glassy Ge$_{0.22}$As$_{0.19}$Te$_{0.28}$Se$_{0.31}$ by r²SCAN+rVV10 (remark: a learned potential made the glass; this method failed its lab check; its conductivities tend to be low) => κ$_{AF}$ at 600 K 0.135 W/(m·K)
glassy Si$_{0.53}$La$_{0.3}$Hf$_{0.17}$O$_{1.85}$ by r²SCAN+rVV10 (remark: a learned potential made the glass; this method failed its lab check; its conductivities tend to be low) => κ$_{AF}$ at 100 K 0.330 W/(m·K), κ$_{AF}$ at 150 K 0.430 W/(m·K), κ$_{AF}$ at 200 K 0.499 W/(m·K), κ$_{AF}$ at 250 K 0.550 W/(m·K), κ$_{AF}$ at 400 K 0.639 W/(m·K), κ$_{AF}$ at 500 K 0.671 W/(m·K)
glassy SiBaO$_x$N$_y$ (Si:Ba = 69:31, O:N = 50:50) by r²SCAN+rVV10 (remark: a learned potential made the glass; this method failed its lab check; its conductivities tend to be low) => κ$_{AF}$ at 600 K 0.757 W/(m·K)
glassy Ge$_{0.15}$Sb$_{0.18}$Se$_{0.67}$ by r²SCAN+rVV10 (remark: a learned potential made the glass; this method failed its lab check; its conductivities tend to be low) => κ$_{AF}$ at 600 K 0.145 W/(m·K)
amorphous Al60Si40 oxynitride with 8% N by r²SCAN+rVV10 (remark: a learned potential made the glass; this method failed its lab check; its conductivities tend to be low) => κ$_{AF}$ at 100 K 0.495 W/(m·K), κ$_{AF}$ at 150 K 0.753 W/(m·K), κ$_{AF}$ at 200 K 0.944 W/(m·K), κ$_{AF}$ at 250 K 1.08 W/(m·K), κ$_{AF}$ at 400 K 1.33 W/(m·K), κ$_{AF}$ at 500 K 1.41 W/(m·K)
amorphous Ta82Ti18 oxide by r²SCAN+rVV10 (remark: a learned potential made the glass; this method failed its lab check; its conductivities tend to be low) => κ$_{AF}$ at 100 K 0.360 W/(m·K), κ$_{AF}$ at 150 K 0.486 W/(m·K), κ$_{AF}$ at 200 K 0.577 W/(m·K), κ$_{AF}$ at 250 K 0.644 W/(m·K), κ$_{AF}$ at 400 K 0.760 W/(m·K), κ$_{AF}$ at 500 K 0.799 W/(m·K)
glassy Al$_{0.88}$Ti$_{0.12}$O$_{1.56}$ by r²SCAN+rVV10 (remark: a learned potential made the glass; this method failed its lab check; its conductivities tend to be low) => κ$_{AF}$ at 600 K 1.89 W/(m·K)
glassy Hf$_{0.56}$Y$_{0.34}$Ta$_{0.1}$O$_{1.88}$ by r²SCAN+rVV10 (remark: a learned potential made the glass; this method failed its lab check; its conductivities tend to be low) => κ$_{AF}$ at 100 K 0.426 W/(m·K), κ$_{AF}$ at 150 K 0.584 W/(m·K), κ$_{AF}$ at 200 K 0.699 W/(m·K), κ$_{AF}$ at 250 K 0.781 W/(m·K), κ$_{AF}$ at 400 K 0.911 W/(m·K), κ$_{AF}$ at 500 K 0.950 W/(m·K)
glassy Ti$_{0.85}$Te$_{0.15}$O$_2$ by r²SCAN+rVV10 (remark: a learned potential made the glass; this method failed its lab check; its conductivities tend to be low) => κ$_{AF}$ at 100 K 0.460 W/(m·K), κ$_{AF}$ at 150 K 0.673 W/(m·K), κ$_{AF}$ at 200 K 0.828 W/(m·K), κ$_{AF}$ at 250 K 0.940 W/(m·K), κ$_{AF}$ at 400 K 1.12 W/(m·K), κ$_{AF}$ at 500 K 1.18 W/(m·K)
glassy Sn$_{0.13}$Ge$_{0.48}$Te$_{0.23}$Se$_{0.16}$ by r²SCAN+rVV10 (remark: a learned potential made the glass; this method failed its lab check; its conductivities tend to be low) => κ$_{AF}$ at 600 K 0.199 W/(m·K)
glassy Si–B–C–H (24 at.% Si, 13 at.% B, 57 at.% C and 6 at.% H, 2.002 g/cc) by r²SCAN+rVV10 (remark: a learned potential made the glass; this method failed its lab check; its conductivities tend to be low) => κ$_{AF}$ at 600 K 1.09 W/(m·K)
glassy Ga$_{0.7}$Ge$_{0.3}$O$_{1.65}$ by r²SCAN+rVV10 (remark: a learned potential made the glass; this method failed its lab check; its conductivities tend to be low) => κ$_{AF}$ at 100 K 0.430 W/(m·K), κ$_{AF}$ at 150 K 0.575 W/(m·K), κ$_{AF}$ at 200 K 0.671 W/(m·K), κ$_{AF}$ at 250 K 0.738 W/(m·K), κ$_{AF}$ at 400 K 0.845 W/(m·K), κ$_{AF}$ at 500 K 0.878 W/(m·K)
glassy Ge$_{0.19}$Sb$_{0.17}$Se$_{0.64}$ by r²SCAN+rVV10 (remark: a learned potential made the glass; this method failed its lab check; its conductivities tend to be low) => κ$_{AF}$ at 100 K 0.125 W/(m·K), κ$_{AF}$ at 150 K 0.133 W/(m·K), κ$_{AF}$ at 200 K 0.136 W/(m·K), κ$_{AF}$ at 250 K 0.138 W/(m·K), κ$_{AF}$ at 400 K 0.140 W/(m·K), κ$_{AF}$ at 500 K 0.140 W/(m·K)
amorphous 21.2Al2O3–42.4HfO2–36.4ZrO2 (mol%) by r²SCAN+rVV10 (remark: a learned potential made the glass; this method failed its lab check; its conductivities tend to be low) => κ$_{AF}$ at 600 K 1.11 W/(m·K)
glassy Ge$_{0.4}$Se$_{0.26}$S$_{0.34}$ by r²SCAN+rVV10 (remark: a learned potential made the glass; this method failed its lab check; its conductivities tend to be low) => κ$_{AF}$ at 600 K 0.197 W/(m·K)
glassy Y$_{0.55}$Hf$_{0.2}$Zr$_{0.2}$Si$_{0.05}$O$_{1.725}$ by r²SCAN+rVV10 (remark: a learned potential made the glass; this method failed its lab check; its conductivities tend to be low) => κ$_{AF}$ at 600 K 1.01 W/(m·K)
glassy Sb$_{0.4}$Te$_{0.4}$As$_{0.2}$ by r²SCAN+rVV10 (remark: a learned potential made the glass; this method failed its lab check; its conductivities tend to be low) => κ$_{AF}$ at 100 K 0.152 W/(m·K), κ$_{AF}$ at 150 K 0.158 W/(m·K), κ$_{AF}$ at 200 K 0.161 W/(m·K), κ$_{AF}$ at 250 K 0.162 W/(m·K), κ$_{AF}$ at 400 K 0.163 W/(m·K), κ$_{AF}$ at 500 K 0.163 W/(m·K)
glassy Al$_{0.66}$Nb$_{0.27}$Hf$_{0.07}$O$_{1.805}$ by r²SCAN+rVV10 (remark: a learned potential made the glass; this method failed its lab check; its conductivities tend to be low) => κ$_{AF}$ at 600 K 1.39 W/(m·K)
glassy Ge$_{0.25}$Te$_{0.27}$S$_{0.48}$ by r²SCAN+rVV10 (remark: a learned potential made the glass; this method failed its lab check; its conductivities tend to be low) => κ$_{AF}$ at 100 K 0.126 W/(m·K), κ$_{AF}$ at 150 K 0.138 W/(m·K), κ$_{AF}$ at 200 K 0.144 W/(m·K), κ$_{AF}$ at 250 K 0.147 W/(m·K), κ$_{AF}$ at 400 K 0.152 W/(m·K), κ$_{AF}$ at 500 K 0.153 W/(m·K)
amorphous Bi68Pb32 oxide by r²SCAN+rVV10 (remark: a learned potential made the glass; the cells have voids; this method failed its lab check; its conductivities tend to be low) => κ$_{AF}$ at 100 K 0.213 W/(m·K), κ$_{AF}$ at 150 K 0.276 W/(m·K), κ$_{AF}$ at 200 K 0.320 W/(m·K), κ$_{AF}$ at 250 K 0.350 W/(m·K), κ$_{AF}$ at 400 K 0.394 W/(m·K), κ$_{AF}$ at 500 K 0.406 W/(m·K)
glassy La$_{0.54}$Y$_{0.24}$Al$_{0.22}$O$_{1.5}$ by r²SCAN+rVV10 (remark: a learned potential made the glass; this method failed its lab check; its conductivities tend to be low) => κ$_{AF}$ at 600 K 0.840 W/(m·K)
glassy SiYCaO$_x$N$_y$ (Si:Y:Ca = 55:36:9, O:N = 47:53) by r²SCAN+rVV10 (remark: a learned potential made the glass; this method failed its lab check; its conductivities tend to be low) => κ$_{AF}$ at 100 K 0.389 W/(m·K), κ$_{AF}$ at 150 K 0.544 W/(m·K), κ$_{AF}$ at 200 K 0.654 W/(m·K), κ$_{AF}$ at 250 K 0.734 W/(m·K), κ$_{AF}$ at 400 K 0.872 W/(m·K), κ$_{AF}$ at 500 K 0.919 W/(m·K)
glassy Ge$_{0.27}$Si$_{0.37}$Te$_{0.36}$ by r²SCAN+rVV10 (remark: a learned potential made the glass; this method failed its lab check; its conductivities tend to be low) => κ$_{AF}$ at 100 K 0.149 W/(m·K), κ$_{AF}$ at 150 K 0.161 W/(m·K), κ$_{AF}$ at 200 K 0.167 W/(m·K), κ$_{AF}$ at 250 K 0.170 W/(m·K), κ$_{AF}$ at 400 K 0.174 W/(m·K), κ$_{AF}$ at 500 K 0.175 W/(m·K)
amorphous Sn57In20Ga14Zn9 oxide by r²SCAN+rVV10 (remark: a learned potential made the glass; this method failed its lab check; its conductivities tend to be low) => κ$_{AF}$ at 600 K 0.954 W/(m·K)
glassy Sb$_{0.23}$Te$_{0.67}$Se$_{0.1}$ by r²SCAN+rVV10 (remark: a learned potential made the glass; this method failed its lab check; its conductivities tend to be low) => κ$_{AF}$ at 600 K 0.159 W/(m·K)
glassy Si$_{0.6}$Mg$_{0.4}$O$_{1.6}$ by r²SCAN+rVV10 (remark: a learned potential made the glass; this method failed its lab check; its conductivities tend to be low) => κ$_{AF}$ at 600 K 1.22 W/(m·K)
amorphous Zr91Ta9 oxide by r²SCAN+rVV10 (remark: a learned potential made the glass; this method failed its lab check; its conductivities tend to be low) => κ$_{AF}$ at 100 K 0.494 W/(m·K), κ$_{AF}$ at 150 K 0.710 W/(m·K), κ$_{AF}$ at 200 K 0.864 W/(m·K), κ$_{AF}$ at 250 K 0.971 W/(m·K), κ$_{AF}$ at 400 K 1.14 W/(m·K), κ$_{AF}$ at 500 K 1.19 W/(m·K)
glassy Ti$_{0.91}$Bi$_{0.09}$O$_{1.955}$ by r²SCAN+rVV10 (remark: a learned potential made the glass; this method failed its lab check; its conductivities tend to be low) => κ$_{AF}$ at 600 K 1.30 W/(m·K)
glassy Ti$_{0.85}$Bi$_{0.1}$W$_{0.05}$O$_2$ by r²SCAN+rVV10 (remark: a learned potential made the glass; this method failed its lab check; its conductivities tend to be low) => κ$_{AF}$ at 100 K 0.458 W/(m·K), κ$_{AF}$ at 150 K 0.688 W/(m·K), κ$_{AF}$ at 200 K 0.856 W/(m·K), κ$_{AF}$ at 250 K 0.977 W/(m·K), κ$_{AF}$ at 400 K 1.17 W/(m·K), κ$_{AF}$ at 500 K 1.23 W/(m·K)
glassy Si$_{0.12}$Te$_{0.49}$Se$_{0.39}$ by r²SCAN+rVV10 (remark: a learned potential made the glass; this method failed its lab check; its conductivities tend to be low) => κ$_{AF}$ at 600 K 0.129 W/(m·K)
glassy HfScSiO$_x$N$_y$ (Hf:Sc:Si = 75:20:5, O:N = 50:50) by r²SCAN+rVV10 (remark: a learned potential made the glass; this method failed its lab check; its conductivities tend to be low) => κ$_{AF}$ at 600 K 0.925 W/(m·K)
glassy Ge$_{0.27}$Si$_{0.2}$Te$_{0.53}$ by r²SCAN+rVV10 (remark: a learned potential made the glass; this method failed its lab check; its conductivities tend to be low) => κ$_{AF}$ at 100 K 0.128 W/(m·K), κ$_{AF}$ at 150 K 0.134 W/(m·K), κ$_{AF}$ at 200 K 0.136 W/(m·K), κ$_{AF}$ at 250 K 0.137 W/(m·K), κ$_{AF}$ at 400 K 0.139 W/(m·K), κ$_{AF}$ at 500 K 0.139 W/(m·K)